{"compound": "La2PdSn2", "space_group": "C2/m", "method": "DFT (r2SCAN)", "distance to the convex hull [meV atom⁻¹]": 15, "cohesive energy E_c [eV per atom]": 4.64, "DOS at the Fermi level [per eV per atom]": 0.58, "Sommerfeld parameter γ from the bare DOS at E_F [mJ/(mol K²)]": 6.85, "density ρ [g/cc]": 7.44, "formation energy per atom including spin-orbit coupling [eV per atom]": -0.945}
{"compound": "MgHfZr2", "space_group": "#160", "method": "DFT (r2SCAN)", "distance to the convex hull [meV atom⁻¹]": 96, "cohesive energy E_c [eV per atom]": 4.79, "DOS at the Fermi level [per eV per atom]": 1.12, "Sommerfeld parameter γ from the bare DOS at E_F [mJ/(mol K²)]": 10.56, "density ρ [g/cc]": 6.93, "formation energy per atom including spin-orbit coupling [eV per atom]": 0.068}
{"compound": "NiGa2P3", "space_group": "#8", "method": "PBEsol+DMFT", "γ_el [mJ/(mol K²)]": 8.664}
{"compound": "Hf2NbSi", "space_group": "#123", "system": "on the lattice of Hf2NbGa", "method": "PBEsol+DMFT", "γ_el [mJ/(mol K²)]": 8.620}
{"compound": "GaAlPAs", "space_group": "#160", "method": "DFT-PBEsol", "298.15 K entropy [J/(mol K)]": 107.40}
{"compound": "Co3AgPd2Sb6", "space_group": "#148", "method": "PBEsol+DMFT", "γ_el [mJ/(mol K²)]": 26.51}
{"compound": "zircon-type ScVO4", "measured": "linear thermal expansion coefficient 12.95 10⁻⁶/K (zircon, along c, 293 to 1473 K, high-temperature XRD)", "method": "PET-OMAD-S (machine-learned potential)", "average linear thermal expansion coefficient at room temperature [×10⁻⁶ K⁻¹]": 5.708, "Grüneisen constant γ at room temperature": 0.982, "constant-pressure heat capacity at room temperature [J/(mol K)]": 111.60, "298.15 K entropy [J/(mol K)]": 112.20}
{"compound": "Cs3Na2SnP3", "space_group": "#64", "method": "r2SCAN+rVV10", "heat capacity C_v at 50 K [J/(mol K)]": 95.4, "heat capacity C_v at 100 K [J/(mol K)]": 159.3, "heat capacity C_v at 200 K [J/(mol K)]": 202.5, "heat capacity C_v at 298 K [J/(mol K)]": 214.2, "heat capacity C_v at 600 K [J/(mol K)]": 221.4, "heat capacity C_v at 1000 K [J/(mol K)]": 223.2}